Task: estimate the r2SCAN result for Pd2CuGe (space group Cmcm).
Answer: CIE 1976 lightness 78, redness (a*) -1, CIE 1976 b* coordinate 5 and colour coordinate C* (CIELAB) 5

Task: estimate the r2SCAN result for BaPdAuSn2 (space group P4/nmm).
Answer: CIE 1976 lightness 78, redness (a*) 5, CIE 1976 b* coordinate 12 and colour coordinate C* (CIELAB) 13

Q: What does r2SCAN give for Sc3TaN4 (space group Cmmm)?
A: The CIE 1976 lightness is 73, the redness (a*) is 25, the CIE 1976 b* coordinate is 55 and the colour coordinate C* (CIELAB) is 61.

Q: What does r2SCAN give for HfPdAs (space group P-62m)?
A: The CIE 1976 lightness is 72, the redness (a*) is -1, the CIE 1976 b* coordinate is 1 and the colour coordinate C* (CIELAB) is 1.

Task: estimate the r2SCAN result for AuAs3 (space group Pmm2).
Answer: CIE 1976 lightness 85, redness (a*) -2, CIE 1976 b* coordinate -3 and colour coordinate C* (CIELAB) 4

Q: What does r2SCAN give for BaIrZn2Ga (space group P4/mmm)?
A: The CIE 1976 lightness is 69, the redness (a*) is 0.00, the CIE 1976 b* coordinate is -6 and the colour coordinate C* (CIELAB) is 6.

Q: What does r2SCAN give for hcp Pd (space group P63/mmc)?
A: The CIE 1976 lightness is 85, the redness (a*) is 1, the CIE 1976 b* coordinate is 1 and the colour coordinate C* (CIELAB) is 2.

Task: estimate the r2SCAN result for SrNi12Si6 (space group R-3m).
Answer: CIE 1976 lightness 76, redness (a*) -1, CIE 1976 b* coordinate 11 and colour coordinate C* (CIELAB) 11